Within WC, tetragonal HfMn2Cu (P4/mmm, #123) (remark: another spin order may be lower) is found to have a total spin moment of 4.59 μB/formula unit. tetragonal Cs2MnCl5 (P4/mmm, #123) was studied in r2SCAN+U+rVV10, where its magnetic moment per formula unit equals 0.00 μB. tetragonal TiFe4Al3 (P4/mmm, #123) was studied in r2SCAN, where its M_tot per f.u. equals 0.00 μB. La3SbO7 (Cmcm) was studied in HSE06, where its total spin moment equals 0.00 μB per formula unit. Within r2SCAN, rhombohedral KNaHCl (R3m, #160) is found to have a total spin moment of 0.00 μB/formula unit. tetragonal Ca3Zn2V3O12 (I41/acd, #142) was studied in r2SCAN+U (remark: the magnetic order is undecided), where its M_tot per f.u. equals 1.0 μB. Within r2SCAN+rVV10, monoclinic Na2ThGeSe4 (P2/m, #10) is found to have a net moment of 0.00 μB/formula unit. Within r2SCAN, monoclinic La2NiTcO6 (P21/c, #14) is found to have a net magnetic moment of 0.00 μB per formula unit. Within SCAN+rVV10, tetragonal MnRu2Al5 (I4/mmm, #139) (remark: another spin order may be lower) is found to have a total spin moment per formula unit of 1.82 μB. tetragonal GaAlP2 (P-4m2, #115) was studied in r2SCAN, where its net magnetic moment equals 0.00 μB per formula unit. η-Zr3V3O was studied in r2SCAN, where its net moment per formula unit equals 0.98 μB. La3RhO7 (Cmcm) was studied in r2SCAN (remark: the magnetic order is undecided), where its magnetic moment equals 2.00 μB/formula unit. Within r2SCAN, cubic MgMnNi2 (Fm-3m, #225) is found to have a net moment of 4.99 μB/formula unit. Within HSE06, tetragonal perovskite PbVO3 (remark: other calculations of this phase find no net moment) is found to have a net magnetic moment of 1.0 μB per formula unit. trigonal SbBr3 (P31c, #159) was studied in r2SCAN+D3, where its total magnetic moment per formula unit equals 0.00 μB. rhombohedral BaSrLaRuO6 (R3, #146) was studied in LDA (remark: another spin order may be lower), where its magnetic moment equals 2.98 μB per formula unit. Within r2SCAN, NiAs-type NiBi (P63/mmc) is found to have a magnetic moment of 0.00 μB/formula unit. Fe4Pt2Pd3 (C2/m) was studied in PBEsol+SOC, where its net magnetic moment equals 13.61 μB/formula unit. Co2Pt2Ni3 (C2/m) was studied in BEEF-vdW, where its magnetic moment per formula unit equals 6.29 μB. monoclinic Hf4FeC3P2 (P21/m, #11) was studied in r2SCAN, where its net magnetic moment equals 0.00 μB/formula unit. Within PBE, orthorhombic ErVB4 (Cmmm, #65) (remark: 4f moments left out) is found to have a magnetic moment of 0.00 μB per formula unit. trigonal YCu5S4 (P-31m, #162) was studied in r2SCAN+rVV10, where its total spin moment equals 0.00 μB/formula unit. LiF (I41md) was studied in r2SCAN+rVV10, where its total spin moment equals 0.00 μB/formula unit. Within r2SCAN, tetragonal V5GaSn2 (I4/mcm, #140) is found to have a total spin moment of 0.00 μB per formula unit. Within r2SCAN, orthorhombic PtBe2 (Fddd, #70) is found to have a total spin moment of 0.00 μB per formula unit. Within PBE, trigonal Ba2LaFe3O9 (P-3m1, #164) (remark: other calculations of this phase find no net moment) is found to have a total spin moment of 10.15 μB per formula unit. LaOBr (P4/nmm) was studied in r2SCAN+rVV10, where its net magnetic moment equals 0.00 μB per formula unit. tetragonal KMg2In4 (P4/mmm, #123) was studied in r2SCAN, where its total magnetic moment equals 0.00 μB per formula unit. tetragonal Mn2Ni3P3 (I4/mmm, #139) was studied in r2SCAN, where its M_tot per f.u. equals 0.02 μB. Within r2SCAN, orthorhombic AlZr3N5 (Amm2, #38) is found to have a magnetic moment of 0.00 μB per formula unit. Within r2SCAN, tetragonal Ga2BiAs (I-42d, #122) is found to have a net magnetisation of 0.00 μB per formula unit. monoclinic Ag2CuP4O12 (C2/c, #15) was studied in r2SCAN+U, where its magnetic moment equals 1.00 μB/formula unit.